Compound & Space group & Theory & Result \\
\hline
PbZr$_3$O$_2$ & P6$_3$/mmc & DFT (r2SCAN) & cell volume V 191.3 Å³; number of atoms in the cell 12 \\
barium thiosilicate (Ba$_2$SiS$_4$) & P2$_1$/m & r2SCAN+rVV10 & unit cell volume 372.4 Å³; number of atoms in the cell 14; volume per atom 26.60 Å³ \\
Ag$_2$ZnPbS$_4$ & I$\bar{4}$2m & SevenNet-0 (machine-learned potential) & volume of the unit cell 389.4 Å³; number of atoms in the cell 16; volume per atom 24.34 Å³ \\
Rb2K5O2Br3 & I4/mmm & DFT (r2SCAN) & unit cell volume 742.8 Å³; number of atoms in the cell 24 \\
chromium(III) telluride (Cr$_2$Te$_3$) & R$\bar{3}$ & SevenNet-0 (machine-learned potential) & unit cell volume (hexagonal axes) 756.3 Å³; number of atoms in the cell 30 \\
PbSnSb2 & R3m & DFT (LDA) & unit cell volume (hexagonal axes, Z = 3) 347.6 Å³ \\
matlockite (PbFCl) & P4/nmm & DFT-PBEsol & cell volume V 118.8 Å³; number of atoms in the cell 6 \\
HfTi$_3$Si$_4$ & Pmc2$_1$ & DFT-PBEsol & unit-cell volume 241.7 Å³; number of formula units Z 2 \\
Zn2In3MnS8 & R-3m & DFT (r2SCAN) & unit cell volume (hexagonal axes, Z = 3) 872.6 Å³; volume per atom 20.78 Å³ \\
Sc$_3$CuIn$_2$ & P4/mmm & PET-OMat-S (machine-learned potential) & unit cell volume 125.0 Å³; number of formula units Z 1 \\
hcp copper & - & r2SCAN+rVV10 & volume of the conventional unit cell (2 atoms) 22.73 Å³; volume per atom 11.37 Å³ \\
Sc$_2$NiSi$_3$ & P2$_1$/m & DFT (r2SCAN) & unit cell volume (12 atoms) 182.9 Å³; volume per atom 15.24 Å³ \\
InBiCl$_6$ & P312 & HSE06+D3 & conventional cell volume (Z = 1) 244.7 Å³ \\
TaNb$_2$CN$_2$ & Imm2 & DFT-PBE & volume of the unit cell 132.6 Å³; number of atoms in the cell 12; volume per atom 11.05 Å³ \\
Li$_2$CoGaF$_8$ & Cmmm & r2SCAN+U & cell volume 250.6 Å³; number of atoms in the cell 24 \\
Ag$_2$ZnBr$_4$ & I$\bar{4}$ & SevenNet-0 (machine-learned potential) & unit cell volume 441.9 Å³; number of formula units Z 2 \\
CoPt & Pm$\bar{3}$m & PW91 & cell volume V 27.50 Å³; number of formula units Z 1 \\
MnZnAl$_2$Sb$_2$Te$_2$ & R3m & r2SCAN+rVV10 & cell volume V (hexagonal axes, Z = 3) 704.6 Å³ \\
CrP2 & P63/mmc & hybrid DFT (HSE06) & volume of the conventional unit cell (Z = 2) 83.22 Å³ \\
tantala (Ta$_2$O$_5$) & I4/mmm & DFT (r2SCAN) & cell volume 263.0 Å³; number of atoms in the cell 14; volume per atom 18.79 Å³ \\
Au$_3$CuAg$_2$ & C2/m & EAM (force field) & cell volume V 192.7 Å³; number of formula units Z 2 \\
SnSiO4 & P-6m2 & rigid-ion Morse (force field) & unit cell volume 270.2 Å³; number of formula units Z 2 \\
Ge$_2$ZrTiO$_6$ & P4mm & SevenNet-0 (machine-learned potential) & cell volume V (10 atoms) 135.1 Å³; volume per atom 13.51 Å³ \\
Ba$_3$SrSn$_2$O$_8$ & Amm2 & DFT (r2SCAN) & cell volume V 450.7 Å³; number of atoms in the cell 28 \\